Simulation summary

crystal; symmetry; system; measured; theory; remark; result
a-SiO2–Y2O3–TiO2–Al2O3 (62.3 mol% SiO2, 11.4 mol% Y2O3, 18 mol% TiO2, 8.4 mol% Al2O3); -; -; -; r²SCAN+rVV10; a learned potential made the glass; "ρ 3.201 g/cm3; modulus of elasticity 86.853 GPa; mean number of nearest neighbours around a cation 4.681; average nearest-neighbor bond length 1.879 Å; formation energy per atom (E_form) -3.198 eV per atom"
K2BiInBr6; R3; -; -; r²SCAN+rVV10; -; ΔE(VB1–VB2) 1.88 eV
CEr2N6Si4; P21/c, monoclinic; -; -; DFT-r2SCAN; -; r2SCAN electronic dielectric constant 5.19
stannite-type Ag2GeS4Zn; -; -; band gap 2.5 eV (tetragonal); r²SCAN-L; -; computed electronic band gap 0.85 eV
Lu2O7Sn2; Fd-3m, cubic; fluorine dopant on an oxygen site, 48f (0.41, 0.12, 0.12), growth conditions giving the lowest defect formation energy; -; r²SCAN with HSE06 band edges; -; defect formation energy at mid-gap 0.00 eV
Cd4SSe2Te; P4/mmm; -; -; MACE-MPA-0 (machine-learned potential); -; min. optical phonon freq. at Γ (imag. as negative) -54.84 1/cm
CdCl6LiMn; P42nm, tetragonal; -; -; r²SCAN+U; -; "electric field gradient (EFG) Vzz at manganese nuclei -2.74 ×10²¹ V/m²; Mn quadrupolar asymmetry parameter ηQ 0.21; unsigned quadrupole coupling constant (QCC) of Mn 21.9 MHz; highest Mn NQR frequency 6.50 MHz"
Mg2ZnSeS2; Cmc21; Se vacancy; -; DD-RSH-CAM; -; "transition level (+2/0) above Ev 2.68 eV; transition level (+2/0) below Ec 2.01 eV; acceptor level (0/−1) above Ev 4.31 eV; acceptor level (0/−1) below Ec 0.38 eV; double acceptor level (−1/−2) above Ev 4.48 eV; double acceptor level (−1/−2) below Ec 0.21 eV"
InO6SbZn2; R3, rhombohedral; hole-type charge carriers; -; HSE06+SOC; -; "S at carrier concentration 1e+18 cm⁻³ and T = 900 K 884 μV K⁻¹; S at carrier concentration 1e+19 cm⁻³ and T = 900 K 686 μV K⁻¹; S at carrier concentration 1e+20 cm⁻³ and T = 900 K 487 μV K⁻¹; S at carrier concentration 1e+21 cm⁻³ and T = 900 K 288 μV K⁻¹"
CuGeInSe4; I-4, tetragonal; -; -; r²SCAN+rVV10; -; "electron mass m* in the basal (ab) plane 0.14 m0; electron mass parallel to the c-axis 0.27 m0"
CrF5SZn; P1, triclinic; -; -; r²SCAN+U; -; "band gap pressure coefficient -93.6 meV/GPa; computed band gap volume deformation potential 1.83 eV; computed hydrostatic deformation potential of the lowest direct gap (dE/d ln V) 1.24 eV; d ln M/d ln V 0.01; B 19.6 GPa"
monolayer Sb2Te3 on Al(111); -; -; -; r²SCAN+rVV10 with HSE06 band edges; this method failed a lab check: a barrier's change between two contacts, against spectra; "Schottky barrier height for electrons -0.287 eV; Schottky barrier height for holes 1.02 eV"
Ag4SiGeS6; Cm; at 6 GPa; -; MS1; -; effective mass of electrons 0.31 m0
C7H13N3O3; P21, monoclinic; -; -; r²SCAN+rVV10; -; effective mass of electrons 19.00 m0
ordered Hg0.5Cd0.5Te; R3m, rhombohedral; -; -; r²SCAN+rVV10; -; "mean on-site interatomic force constant (IFC) for Hg 62 N/m; mean on-site interatomic force constant (IFC) for Cd 76 N/m; mean on-site interatomic force constant (IFC) for Te 104 N/m"
GeHfO8Si2; Cmm2, orthorhombic; (010) face, thickness t = 9.5 Å; -; DFT-HSE06; -; surface ionization potential (IP) 7.97 eV